First-principles data

## Mn₅Si₃O₁₂ (Ia-3d)
RPBE results
unit-cell volume (Z = 8): 1760 Å³
volume per atom: 11.00 Å³

## ZnTcO₃F₃ (R3)
r²SCAN+rVV10 results
cell volume (hexagonal axes, 24 atoms): 287.5 Å³

## Hf₃MoC₂N₂ (R-3m)
PET-OMat-S (machine-learned potential) results
unit cell volume (hexagonal axes, Z = 3): 277.4 Å³

## Ba₃ScIrO₆ (R-3c)
r2SCAN results
unit cell volume (hexagonal axes, Z = 6): 1020 Å³

## Ti₂Ir₃Ga (C2/m)
PBEsol results
cell volume: 172.1 Å³
number of formula units Z: 2

## KAuTe (Cmcm)
r²SCAN+rVV10 results
cell volume V: 404.0 Å³
number of atoms in the cell: 12

## TaV8Mo (C2/m)
MACE-MPA-0 (machine-learned potential) results
conventional cell volume (20 atoms): 282.9 Å³
volume per atom: 14.15 Å³

## ordered Mg₀.₅Cd₀.₅PbO₂ (P4mm)
r2SCAN results
unit cell volume (8 atoms): 132.4 Å³

## thallium monoiodide (I4/m)
r2SCAN results
unit cell volume: 885.8 Å³
number of formula units Z: 8

## Rh5Ge2Si (Pbam)
r²SCAN+D3(BJ) results
unit cell volume: 217.0 Å³
number of atoms in the cell: 16
volume per atom: 13.56 Å³

## Nd₂Zn₂Ga₃ (Cmcm)
r2SCAN results
conventional cell volume (28 atoms): 589.7 Å³

## lanthanum aluminium oxide (P2₁/m)
MACE-MPA-0 (machine-learned potential) results
volume of the unit cell (Z = 2): 143.7 Å³